In2AlP2As [P3m1] by PET-OMat-S (machine-learned potential) => unit-cell volume (Z = 1) 152.5 Å³
tetragonal Y3Ag2 [#127] by MACE-MPA-0 (machine-learned potential) => unit-cell volume (Z = 2) 265.5 Å³, volume per atom 26.55 Å³
monoclinic ordered Sr0.5Ca0.5LaPt4 [#12] by DFT-r2SCAN => unit-cell volume 547.5 Å³, number of atoms in the cell 24
trigonal Ba3FeSn2O9 [#164] by DFT-PBEsol => unit-cell volume (Z = 1) 200.3 Å³, volume per atom 13.35 Å³
tetragonal NaIn3P2S2 [#115] by DFT-r2SCAN => unit-cell volume (Z = 1) 211.1 Å³
cubic CoRuAl2 [#225] by MACE-MPA-0 (machine-learned potential) => unit-cell volume 201.8 Å³, number of formula units Z 4, volume per atom 12.61 Å³
Pd2Au5Ag2 [C2/m] by DFT-PBEsol => unit-cell volume (18 atoms) 293.1 Å³
monoclinic Dy2GaSn [#11] by r2SCAN+rVV10 => unit-cell volume (Z = 2) 200.6 Å³
orthorhombic LaAgAuSi2 [#22] by PET-OMat-S (machine-learned potential) => unit-cell volume 395.2 Å³, number of atoms in the cell 20
rhombohedral InAsTe3 [#160] by DFT-r2SCAN => unit-cell volume (hexagonal axes) 508.4 Å³, number of formula units Z 3, volume per atom 33.89 Å³
CuAu-ordered GaAlN2 by DFT (LDA) => unit-cell volume 42.75 Å³, number of formula units Z 1
HgZn7S6Te2 [P3m1] by SevenNet-0 (machine-learned potential) => unit-cell volume 372.3 Å³, number of formula units Z 1
trigonal YSc3C2Se2 [#156] by SevenNet-0 (machine-learned potential) => unit-cell volume (Z = 1) 138.2 Å³
orthorhombic Y5IrPd2 [#55] by DFT-r2SCAN => unit-cell volume (Z = 2) 400.3 Å³
orthorhombic HgSi2O4 [#74] by DFT-HSE06 => unit-cell volume 457.8 Å³, number of formula units Z 4
cubic V6IrNi [#200] by DFT (LDA) => unit-cell volume 99.57 Å³, number of formula units Z 1
orthorhombic Ba4In2Te2Se5 [#62] by r2SCAN+rVV10 => unit-cell volume 2011 Å³, number of formula units Z 4
orthorhombic TaZrMo2P4 [#38] by r2SCAN+SOC => unit-cell volume 252.0 Å³, number of formula units Z 2, volume per atom 15.75 Å³
monoclinic LiHg2(NO3)2 [#12] by DFT-r2SCAN => unit-cell volume (Z = 2) 307.3 Å³
monoclinic Co5NiGeSi [#11] by DFT-r2SCAN => unit-cell volume (16 atoms) 176.6 Å³
V [Pm-3n] by DFT-PBEsol => unit-cell volume (8 atoms) 105.8 Å³
hexagonal TiCrAlC [#187] by DFT-r2SCAN => unit-cell volume (8 atoms) 98.04 Å³
orthorhombic BaEuZnTe3 [#63] by r2SCAN+rVV10 => unit-cell volume (24 atoms) 816.0 Å³
monoclinic Sr2HoIrO6 [#12] by DFT-r2SCAN => unit-cell volume 273.2 Å³, number of atoms in the cell 20, volume per atom 13.66 Å³